First-principles data

## CuGaI4 (I-4)
r²SCAN+rVV10 results
density: 5.04 g/cm³
energy above competing phases: -27 meV/atom
cohesive energy: 2.62 eV/atom

## RbKF2 (P4/mmm)
PBEsol results
mean electron mass: 0.50 m_e